Computed values

With r²SCAN with HSE06 band edges, we obtain for an As dopant on a Si site (AsSi) in CuSi2P3 (#9) (site 4a at 0.48 0.08 0.5) an emission width at 300 K (hole capture at charge 0) of 0.23 eV.
Calculations on the O vacancy (VO) in Ruddlesden–Popper NaNdTiO4 (#129) (site 2c at 0.25 0.25 0.91) with r²SCAN with HSE06 band edges (remark: The perfect crystal gains by a distortion that a defect or a carrier set off in another calculation, so it is probably unstable at 0 K, and these numbers are for the undistorted form) yield an emission width at 300 K (hole capture at charge +1) of 0.72 eV.
With r²SCAN with HSE06 band edges, we obtain for a Li dopant on a Ca site (LiCa) in CaH2P2O7 (#15) (remark: further charges may be stable) an emission width at 300 K (electron capture at charge 0) of 1.03 eV.
Calculations on the S vacancy (VS) in LaCuOS (#129) with r²SCAN with HSE06 band edges (remark: further charges may be stable) yield an emission width at 300 K (hole capture at charge -2) of 0.37 eV.